DD-RSH-CAM with spin-orbit coupling gives ordered Mg₀.₇₅Hg₀.₂₅Te (space group I-42m) a calculated E_gap of 2.54 eV.
PBEsol gives Zr₃Sc₃Ru₂Au₄ (space group I4/mmm) a lowest Γ-point phonon frequency excluding acoustic modes (imaginary reported as negative) of 46.62 cm-1.
HSE06 predicts that Se on the As site (Se_As) in Sr₂MgAs₂ (space group Cmc2₁) (crystallographic site 4a located at 0, 0.44, 0.8) (remark: further charges may be stable) has a (+1/0) defect level above the top of the valence band of 1.82 eV and a (+1/0) defect level below the bottom of the conduction band of 0.03 eV.
r²SCAN+rVV10 gives Cs₂CaAg₂(SCN)₆·2H₂O (space group P2₁/c) a modulus of the oxygen nuclear quadrupole coupling e²Qq/h of 8.37 MHz and a position of the highest-frequency peak in the oxygen NQR spectrum of 2.29 MHz.
r2SCAN predicts that Y₃CBi (space group P4/mbm) has an unscreened Drude plasma energy of 3.77 eV, a minimum unscreened ħω_p over polarizations of 3.57 eV, a ħω of the lowest plasmon of 14.60 eV, a negative of the ratio of the real to the imaginary part of the permittivity at 633 nm of 0.02, a solar absorptance of an opaque sample of 52 % and a daylight transmittance of a 10 nm film of 50 %.
r2SCAN gives PaCo2Ni (space group P4/mmm) a modulus of the nickel nuclear quadrupole coupling e²Qq/h of 18.5 MHz and a position of the highest-frequency peak in the nickel NQR spectrum of 9.27 MHz.
r²SCAN+rVV10 gives Sr2GaO3Br (space group P4/nmm) an electron DOS effective mass of 0.41 m_0, a 300 K effective density of conduction-band states N_C of 6.6e+18 cm⁻³, an E_CB2 − E_CB1 of 0.14 eV, an effective mass of a hole (m*_h) of 1.7 m_0, a hole density-of-states effective mass of 3.3 m_0 and an effective density of states for holes at T = 300 K of 1.5e+20 cm⁻³.
r2SCAN predicts that Sr2ZrTaO6 (space group C2/m) has a L* of 21, a CIELAB a* (+ red, − green) of -4, a colour coordinate b* of -14 and a chroma C* of 15.
r2SCAN predicts that KHg₂RhF₈ (space group P2/m) has an energy spacing of the two uppermost valence bands of 0.00 eV.
r²SCAN+SOC gives the (100) surface of V4Mo5 (space group I4/mmm) (9.1 Å film) a surface energy σ of 3.51 J m⁻².
r²SCAN+SOC gives AuGa₅Te₈ (space group C2) a spin-splitting energy ΔE (VB) of 15 meV, a spin-splitting parameter α of the valence band of 0.57 eV Å, a conduction-electron spin splitting of 0.00 meV and a CB spin-splitting coefficient α of 0.34 eV Å.
r2SCAN predicts that Sc2WSi2 (space group P4/mbm) has a N(E_F) including spin-orbit coupling of 0.50 per eV per atom and a spin-orbit-corrected cohesive energy E_coh of 5.59 eV/atom.
r²SCAN+rVV10 predicts that orthorhombic antiperovskite Ba₃SiO has a one-dimensional rms displacement of Ba atoms at 298 K of 0.126 Å, a one-dimensional rms displacement of Si atoms at 298 K of 0.127 Å and a one-dimensional rms displacement of O atoms at 298 K of 0.113 Å.
r2SCAN predicts that the (111) surface of FeCo (space group Fd-3m) (ending in Fe over Co) has a surface energy σ of 2.65 J m⁻².
r2SCAN gives monoclinic RhBi₂ an elastic constant C11 of 155 GPa, an elastic constant C12 of 62.8 GPa, an elastic constant C13 of 61.7 GPa, an elastic constant C22 of 187 GPa, an elastic constant C23 of 54.2 GPa and an elastic constant C33 of 147 GPa.
r²SCAN+rVV10 gives BiNpCl6 (space group R-3) an E_hull of 76 meV atom⁻¹, an E_coh per atom of 3.72 eV/atom, a ρ_calc of 4.66 g cm⁻³ and a formation energy per atom including spin-orbit coupling of -1.724 eV/atom.
r2SCAN gives Mg4ZrN4 (space group P-1) a mean Mg Bader volume of 5.5 Å³, a mean Zr Bader volume of 12.5 Å³ and a mean N Bader volume of 20.2 Å³.
r²SCAN+rVV10 predicts that CsCeFeSe₃ (space group Cmcm) has a d_NN(Fe–Se) of 2.44 Å, a d_NN(Ce–Se) of 2.91 Å and a d_NN(Cs–Se) of 3.60 Å.
r2SCAN gives Sc₂SbS (space group R-3m) an elastic constant C11 of 143 GPa, an elastic constant C12 of 39.7 GPa, an elastic constant C13 of 61.7 GPa, an elastic constant C33 of 145 GPa, an elastic constant C44 of 70.5 GPa and an elastic constant C14 of 17.2 GPa.
M11-L predicts that NaCaCoH₆ (space group F-43m) has a m_e* of 0.84 m_0.
r²SCAN+U+rVV10 predicts that Fr₃V₂Br₉ (space group P6₃/mmc) has a volume of 33.7 Å³ per atom.
r²SCAN+rVV10 gives CrSeS (space group P6₃mc) (T = 600 K) a frequency below which phonons contribute 50% of κ_L of 73 cm-1 and a frequency below which phonons contribute 90% of κ_L of 129 cm-1.
HSE06 predicts that ZnGaSn (space group Fmmm) (remark: doubtful: it relaxed to a cell whose proportions differ from the given one's by over 8%) has a calculated E_gap of 0.00 eV.
r2SCAN gives NaRuP2O7 (space group C2) an electron effective mass m_e* at 26° from the (001) normal of 2.8 m_0, an effective mass of electrons along the crystallographic b axis of 3.4 m_0 and an effective mass m_n* for electrons 4° away from [10−1] of 4.6 m_0.
r2SCAN gives CaLaIrCu (space group Amm2) a Ca 3d partial density of states at the Fermi level per eV per Ca atom of 0.32, a La 5d partial density of states at the Fermi level per eV per La atom of 0.75, a La 4f partial density of states at the Fermi level per eV per La atom of 0.061, an Ir 5d partial density of states at the Fermi level per eV per Ir atom of 0.33 and a Cu 3d partial density of states at the Fermi level per eV per Cu atom of 0.062.
r²SCAN+rVV10 predicts that BaY2Se3 (space group P-3m1) has a plasma frequency of 4.07 eV, a Fermi-surface rms average of v_F of 6.47 ×10⁵ m/s, a λ × ρ_0 of 20.5 ×10⁻¹⁶ Ω m², a minimum plasma energy ħω_p of 3.42 eV, a maximum plasma energy ħω_p of 4.36 eV and a figure of merit ρλ along the optimal transport axis of 17.9 ×10⁻¹⁶ Ω m².
HSE06 gives a W-on-Zn antisite defect (W_Zn) in Zn₂WO₄ (space group C2/c) a (+3/+2) defect level above the top of the valence band of 0.07 eV, a (+3/+2) defect level below the bottom of the conduction band of 1.80 eV, a (+2/+1) defect level above the top of the valence band of 0.45 eV, a (+2/+1) defect level below the bottom of the conduction band of 1.42 eV, a (+1/0) defect level above the top of the valence band of 0.61 eV and a (+1/0) defect level below the bottom of the conduction band of 1.26 eV.
r2SCAN gives the (10-1) surface plane of Li₂Cu₂TeO₆ (space group C2/m) (outermost layer O, subsurface 2 O) an O surface-atom displacement along the outward normal, referenced to the slab center of -0.14 Å.
r2SCAN predicts that antiferroelectric sodium cyanide has a bulk modulus K of 26 GPa.
r2SCAN gives LaBN₂ (space group P-1) a mean onsite force constant of the lanthanum atoms of 178 N/m, a mean onsite force constant of the boron atoms of 494 N/m and a mean onsite force constant of the nitrogen atoms of 327 N/m.
r2SCAN predicts that La₆RhIr (space group P-31c) has a bulk modulus K of 36 GPa.
r2SCAN predicts that Mg₂Zr (space group I4/mmm) has a bulk modulus K of 58 GPa.